DFT results

CuAu-ordered InGaP2 (P-4m2) / DFT (LDA) / volume of the conventional unit cell 88.82 Å³ / number of formula units Z 1
V3GaC (Pm-3m) / DFT-HSE06 (remark: doubtful) / volume of the conventional unit cell 65.93 Å³ / number of formula units Z 1
TiNb3C4 (Pm-3m) / DFT-r2SCAN / unit cell volume (8 atoms) 88.02 Å³ / volume per atom 11.00 Å³
CsZrSe2 (R-3m) / r²SCAN+rVV10 / volume of the unit cell (hexagonal axes) 334.9 Å³ / number of formula units Z 3 / volume per atom 27.91 Å³
CoNi3Si4 (Pm) / GFN1-xTB (tight binding) (remark: doubtful: it relaxed to a cell whose proportions differ from the given one's by over 8%) / unit cell volume (Z = 1) 106.4 Å³
tetradymite-type Bi2Se2Te / BEEF-vdW / volume of the conventional unit cell (hexagonal axes) 511.2 Å³ / number of formula units Z 3 / volume per atom 34.08 Å³
Ga7Te10 (R32) / r²SCAN+rVV10 / cell volume V (hexagonal axes, Z = 6) 3207 Å³
Zr2Pd4HgAu (Cmmm) / DFT-PBEsol / unit cell volume (16 atoms) 266.4 Å³ / volume per atom 16.65 Å³
SrTiPt (P4/nmm) / DFT-HSE06 / cell volume V (6 atoms) 151.4 Å³
Sn2STe (Pm) / DFT-PBEsol / volume of the unit cell 116.4 Å³ / number of formula units Z 1
In2GaAlAs4 (Pmm2) / DFT-PBE / volume of the unit cell 211.7 Å³ / number of formula units Z 1 / volume per atom 26.47 Å³
Mn3Ti3O8 (P2_1/c) / r²SCAN+U / cell volume 326.2 Å³ / number of atoms in the cell 28